Simulation summary

Within DFT (r2SCAN), tetragonal Rh5Y4Ca (space group P4/mmm) is found to have a mean Bader charge on calcium atoms of 1.29 e, a mean Bader charge on yttrium atoms of 1.61 e and a mean Bader charge on rhodium atoms of -1.54 e. BaCdPF (space group P4/nmm) was studied in DFT (r2SCAN), where its wavenumber of the highest-lying longitudinal polar phonon equals 338 1/cm. triclinic V5MgO12 (space group P1) was studied in r2SCAN+U, where its energy above the convex hull equals 58 meV/atom and its mass per unit volume equals 4.11 g/cm3. Within r2SCAN+U, hexagonal Cu3(BO3)2 (tricopper diborate) (space group P-62m) is found to have a mass per unit volume of 2.91 g/cm3 and a ΔE vs. competing phases of 136 meV/atom. Within r2SCAN+rVV10, orthorhombic BiIn2Te (space group Cmcm) is found to have an unscreened plasma energy of the conduction electrons of 3.75 eV, a lowest unscreened intraband plasma energy over electric-field directions of 2.62 eV, a lowest bulk plasmon energy of 13.26 eV, an absorptance averaged over the solar spectrum in the opaque limit of 44 %, a visible transmittance T_vis at a film thickness of 10 nm of 18 % and a width of the hyperbolic region of 0.00 eV. Within r2SCAN+rVV10, RbSrBr2Cl (space group Cmcm) is found to have an elastic stiffness constant C11 of 37.6 GPa, an elastic stiffness constant C12 of 15.8 GPa, an elastic stiffness constant C13 of 12.1 GPa, an elastic stiffness constant C22 of 24.6 GPa, an elastic stiffness constant C23 of 18.0 GPa and an elastic stiffness constant C33 of 43.7 GPa. Al4Cr2O9 (space group P-3c1) was studied in r2SCAN+U, where its B/G ratio equals 1.63, its longitudinal sound velocity equals 10.1 km s⁻¹, its shear wave velocity equals 5.87 km s⁻¹, its average sound velocity equals 6.52 km s⁻¹, its T_Debye equals 936 K and its κph,min equals 2.8 W m-1 K-1. K7CuTa8O24 (space group P4mm) was studied in DFT (r2SCAN), where its calculated SOC-corrected band gap equals 0.82 eV.